{"compound": "Co2SiGe", "space_group": "P4/mmm", "method": "PET-OMat-S (machine-learned potential)", "unit cell volume [Å³]": 46.62, "number of formula units Z": 1}
{"compound": "antifluorite K2PtCl6", "method": "r2SCAN+rVV10", "unit cell volume (36 atoms) [Å³]": 901.1}
{"compound": "CuZn2O3", "space_group": "C2", "method": "PBEsol", "unit cell volume (24 atoms) [Å³]": 279.3, "volume per atom [Å³]": 11.64}
{"compound": "Rh7Sn", "space_group": "Fm-3m", "method": "PBEsol", "unit cell volume [Å³]": 452.6, "number of atoms in the cell": 32}
{"compound": "YTaS4", "space_group": "P2/m", "method": "r2SCAN+D3(BJ)+SOC", "unit cell volume [Å³]": 137.5, "number of atoms in the cell": 6}
{"compound": "Al3NiPt", "space_group": "P3m1", "method": "HSE06", "unit cell volume [Å³]": 73.86, "number of atoms in the cell": 5, "volume per atom [Å³]": 14.77}
{"compound": "Cd6Be2Se5Te3", "space_group": "P3m1", "method": "r2SCAN0", "unit cell volume (16 atoms) [Å³]": 444.8}
{"compound": "CaMg2P2O8", "space_group": "R-3", "method": "r2SCAN+D4", "unit cell volume (hexagonal axes) [Å³]": 409.4, "number of formula units Z": 3}
{"compound": "C10H13NO", "space_group": "P21", "method": "r2SCAN+rVV10", "unit cell volume (50 atoms) [Å³]": 446.0, "volume per atom [Å³]": 8.920}
{"compound": "Al3B5As8", "space_group": "Pm", "method": "LDA", "unit cell volume (16 atoms) [Å³]": 263.7}
{"compound": "CuAgCdGeS2Te2", "space_group": "C2", "method": "HISS", "unit cell volume (Z = 2) [Å³]": 408.1}
{"compound": "Li2MnCl6", "space_group": "P21/c", "method": "r2SCAN+U", "unit cell volume (Z = 2) [Å³]": 390.2, "volume per atom [Å³]": 21.68}
{"compound": "VTe", "space_group": "Cmcm", "method": "PET-OMat-S (machine-learned potential)", "remark": "doubtful: it relaxed to a cell whose proportions differ from the given one's by over 8%", "unit cell volume [Å³]": 175.7, "number of formula units Z": 4}
{"compound": "BiCdS2Br", "space_group": "C2/m", "method": "r2SCAN+rVV10", "unit cell volume [Å³]": 495.6, "number of atoms in the cell": 20}
{"compound": "Ta3Mn3C", "space_group": "I41md", "method": "r2SCAN", "unit cell volume [Å³]": 782.9, "number of atoms in the cell": 56}
{"compound": "Sc2Se2S", "space_group": "C2/m", "method": "r2SCAN", "unit cell volume [Å³]": 463.2, "number of formula units Z": 4, "volume per atom [Å³]": 23.16}
{"compound": "Ni6MnO8", "space_group": "R-3m", "method": "PBE", "unit cell volume (hexagonal axes, 45 atoms) [Å³]": 435.8}
{"compound": "Sr11Lu24HgO48", "space_group": "Imm2", "method": "r2SCAN", "unit cell volume (Z = 2) [Å³]": 2359, "volume per atom [Å³]": 14.04}
{"compound": "corundum-type Ga2O3", "method": "PBEsol", "unit cell volume (hexagonal axes, 30 atoms) [Å³]": 291.8, "volume per atom [Å³]": 9.727}
{"compound": "NaP3", "space_group": "I4/mcm", "method": "r2SCAN+D3(BJ)-ATM", "unit cell volume (Z = 4) [Å³]": 396.4, "volume per atom [Å³]": 24.78}
{"compound": "KBaSb", "space_group": "Pnma", "method": "PBE", "unit cell volume (Z = 4) [Å³]": 525.1}
{"compound": "BaZrO3", "space_group": "I4/mcm", "method": "rVV10", "unit cell volume (Z = 4) [Å³]": 304.1}
{"compound": "CaSc2Ga3", "space_group": "P4/mmm", "method": "r2SCAN", "unit cell volume [Å³]": 121.9, "number of formula units Z": 1}
{"compound": "SrClBr", "space_group": "R-3m", "method": "PBEsol", "unit cell volume (hexagonal axes, 18 atoms) [Å³]": 540.5}
{"compound": "ScMn6Sn3Si3", "space_group": "P-6m2", "method": "PET-OMat-S (machine-learned potential)", "unit cell volume (Z = 1) [Å³]": 198.2}
{"compound": "MgPd2Zn", "space_group": "P4/mmm", "method": "SevenNet-0 (machine-learned potential)", "remark": "doubtful: it relaxed to a cell whose proportions differ from the given one's by over 8%", "unit cell volume [Å³]": 61.43, "number of formula units Z": 1}
{"compound": "K2HfF6", "space_group": "C2/c", "method": "PET-OMAD-S (machine-learned potential)", "unit cell volume (36 atoms) [Å³]": 511.2}
{"compound": "Pb2ZnCoO6", "space_group": "R3", "method": "r2SCAN+U", "unit cell volume (hexagonal axes, Z = 3) [Å³]": 366.0}
{"compound": "Ti2MoSi2", "space_group": "P4/mbm", "method": "r2SCAN", "unit cell volume [Å³]": 147.4, "number of formula units Z": 2}
{"compound": "Pd5Se4", "space_group": "P21/c", "method": "r2SCAN", "unit cell volume (18 atoms) [Å³]": 338.8}
{"compound": "Ga4NAs2P", "space_group": "R3m", "method": "PBEsol", "unit cell volume (hexagonal axes, Z = 3) [Å³]": 458.8}
{"compound": "CrCl2", "space_group": "C2/m", "method": "r2SCAN+U+rVV10", "unit cell volume [Å³]": 136.4, "number of formula units Z": 2}